Compound & Space group & measured & Method & Result \\
\hline
Sc$_{2}$SSe$_{2}$ & Immm & - & r²SCAN & lowest q = 0 optical phonon frequency ν$_{opt}$ (minus sign if imaginary) 107.8 1/cm; mean linear thermal expansivity at 300 K 10.99 ×10⁻⁶ K⁻¹; thermodynamic Grüneisen parameter γ$_{th}$ at 300 K 1.067; constant-pressure heat capacity at 300 K 117.35 J/(mol K); standard entropy at 298.15 K 157.85 J/(mol K) \\
Hf$_{2}$TaIrO$_{8}$ & Cmm2 & - & r²SCAN & lowest q = 0 optical phonon frequency ν$_{opt}$ (minus sign if imaginary) 66.50 1/cm; mean linear thermal expansivity at 300 K 1.621 ×10⁻⁶ K⁻¹; thermodynamic Grüneisen parameter γ$_{th}$ at 300 K 0.460; constant-pressure heat capacity at 300 K 226.1 J/(mol K); standard entropy at 298.15 K 232.9 J/(mol K) \\
Sc$_{5}$YN$_{6}$ & P$\bar{3}$m1 & - & r²SCAN & lowest q = 0 optical phonon frequency ν$_{opt}$ (minus sign if imaginary) 101.1 1/cm; mean linear thermal expansivity at 300 K 8.006 ×10⁻⁶ K⁻¹; thermodynamic Grüneisen parameter γ$_{th}$ at 300 K 1.819; constant-pressure heat capacity at 300 K 235.0 J/(mol K); standard entropy at 298.15 K 206.3 J/(mol K) \\
MgZrIrIn & F$\bar{4}$3m & - & PET-OMAD-S (machine-learned potential) & lowest q = 0 optical phonon frequency ν$_{opt}$ (minus sign if imaginary) 123.7 1/cm; mean linear thermal expansivity at 300 K 11.11 ×10⁻⁶ K⁻¹; thermodynamic Grüneisen parameter γ$_{th}$ at 300 K 2.058; constant-pressure heat capacity at 300 K 95.60 J/(mol K); standard entropy at 298.15 K 140.64 J/(mol K) \\
In$_{2}$AlSb$_{3}$ & I$\bar{4}$m2 & - & PET-OMAD-S (machine-learned potential) & lowest q = 0 optical phonon frequency ν$_{opt}$ (minus sign if imaginary) 45.35 1/cm; mean linear thermal expansivity at 300 K 5.920 ×10⁻⁶ K⁻¹; thermodynamic Grüneisen parameter γ$_{th}$ at 300 K 0.663; constant-pressure heat capacity at 300 K 143.04 J/(mol K); standard entropy at 298.15 K 243.18 J/(mol K) \\
RuCuAl$_{2}$ & Fm$\bar{3}$m & - & PET-OMAD-S (machine-learned potential) & lowest q = 0 optical phonon frequency ν$_{opt}$ (minus sign if imaginary) 156.2 1/cm; mean linear thermal expansivity at 300 K 13.15 ×10⁻⁶ K⁻¹; thermodynamic Grüneisen parameter γ$_{th}$ at 300 K 2.220; constant-pressure heat capacity at 300 K 92.72 J/(mol K); standard entropy at 298.15 K 113.88 J/(mol K) \\
MgSe & Pmmn & MgSe (rock salt, Fm-3m): heat capacity 47.98 J/(mol K) (298 K), standard entropy 62.76 J/(mol K) (298 K) & PET-OMAD-S (machine-learned potential) & lowest q = 0 optical phonon frequency ν$_{opt}$ (minus sign if imaginary) 35.09 1/cm; mean linear thermal expansivity at 300 K 0.439 ×10⁻⁶ K⁻¹; thermodynamic Grüneisen parameter γ$_{th}$ at 300 K 0.029; constant-pressure heat capacity at 300 K 46.14 J/(mol K); standard entropy at 298.15 K 69.72 J/(mol K) \\
ZrAu$_{2}$ & I4/mmm & - & PET-OMAD-S (machine-learned potential) & lowest q = 0 optical phonon frequency ν$_{opt}$ (minus sign if imaginary) 109.2 1/cm; mean linear thermal expansivity at 300 K 11.88 ×10⁻⁶ K⁻¹; in-plane (⊥ c) coefficient of linear thermal expansion at 300 K 14.29 ×10⁻⁶ K⁻¹; c-axis coefficient of thermal expansion (CTE) at 300 K 7.074 ×10⁻⁶ K⁻¹; thermodynamic Grüneisen parameter γ$_{th}$ at 300 K 2.444; constant-pressure heat capacity at 300 K 74.67 J/(mol K) \\
Al$_{3}$In$_{3}$P$_{4}$As$_{2}$ & P3m1 & - & PET-OMAD-S (machine-learned potential) & lowest q = 0 optical phonon frequency ν$_{opt}$ (minus sign if imaginary) 33.82 1/cm; mean linear thermal expansivity at 300 K 1.393 ×10⁻⁶ K⁻¹; thermodynamic Grüneisen parameter γ$_{th}$ at 300 K 0.183; constant-pressure heat capacity at 300 K 266.8 J/(mol K); standard entropy at 298.15 K 372.0 J/(mol K) \\
HfZr$_{2}$GeO$_{8}$ & C2/m & - & r²SCAN & lowest q = 0 optical phonon frequency ν$_{opt}$ (minus sign if imaginary) 77.19 1/cm; mean linear thermal expansivity at 300 K 3.430 ×10⁻⁶ K⁻¹; thermodynamic Grüneisen parameter γ$_{th}$ at 300 K 0.851; constant-pressure heat capacity at 300 K 227.3 J/(mol K); standard entropy at 298.15 K 216.1 J/(mol K) \\
Ga$_{4}$PAs$_{3}$ & I$\bar{4}$2m & - & r²SCAN & lowest q = 0 optical phonon frequency ν$_{opt}$ (minus sign if imaginary) 88.12 1/cm; mean linear thermal expansivity at 300 K 5.758 ×10⁻⁶ K⁻¹; thermodynamic Grüneisen parameter γ$_{th}$ at 300 K 0.773; constant-pressure heat capacity at 300 K 183.36 J/(mol K); standard entropy at 298.15 K 244.24 J/(mol K) \\
ZrS$_{2}$ & C2/m & ZrS2 (P-3m1): linear thermal expansion coefficient 11.7 10⁻⁶/K (300 to 1273 K), heat capacity 68.8 J/(mol K) (298 K), standard entropy 18.7 cal/(mol K) (298 K) & GGA-PBEsol & lowest q = 0 optical phonon frequency ν$_{opt}$ (minus sign if imaginary) 67.77 1/cm; mean linear thermal expansivity at 300 K 10.76 ×10⁻⁶ K⁻¹; thermodynamic Grüneisen parameter γ$_{th}$ at 300 K 0.786; constant-pressure heat capacity at 300 K 68.70 J/(mol K); standard entropy at 298.15 K 91.14 J/(mol K) \\
In$_{3}$Al$_{2}$As$_{5}$ & I$\bar{4}$m2 & - & r²SCAN & lowest q = 0 optical phonon frequency ν$_{opt}$ (minus sign if imaginary) 47.22 1/cm; mean linear thermal expansivity at 300 K 4.297 ×10⁻⁶ K⁻¹; thermodynamic Grüneisen parameter γ$_{th}$ at 300 K 0.569; constant-pressure heat capacity at 300 K 231.4 J/(mol K); standard entropy at 298.15 K 343.5 J/(mol K) \\
TiRuRhAl & P4mm & - & GGA-PBEsol & lowest q = 0 optical phonon frequency ν$_{opt}$ (minus sign if imaginary) 155.6 1/cm; mean linear thermal expansivity at 300 K 7.264 ×10⁻⁶ K⁻¹; in-plane (⊥ c) coefficient of linear thermal expansion at 300 K 6.985 ×10⁻⁶ K⁻¹; c-axis coefficient of thermal expansion (CTE) at 300 K 7.823 ×10⁻⁶ K⁻¹; thermodynamic Grüneisen parameter γ$_{th}$ at 300 K 1.780; constant-pressure heat capacity at 300 K 90.76 J/(mol K) \\
ScZr$_{3}$N & Pm$\bar{3}$m & - & PET-OMAD-S (machine-learned potential) & lowest q = 0 optical phonon frequency ν$_{opt}$ (minus sign if imaginary) 164.1 1/cm; mean linear thermal expansivity at 300 K 6.918 ×10⁻⁶ K⁻¹; thermodynamic Grüneisen parameter γ$_{th}$ at 300 K 1.269; constant-pressure heat capacity at 300 K 111.90 J/(mol K); standard entropy at 298.15 K 146.10 J/(mol K) \\
La$_{3}$SnO & Pm$\bar{3}$m & - & GGA-PBEsol & lowest q = 0 optical phonon frequency ν$_{opt}$ (minus sign if imaginary) 98.69 1/cm; mean linear thermal expansivity at 300 K 11.02 ×10⁻⁶ K⁻¹; thermodynamic Grüneisen parameter γ$_{th}$ at 300 K 1.604; constant-pressure heat capacity at 300 K 122.70 J/(mol K); standard entropy at 298.15 K 202.80 J/(mol K) \\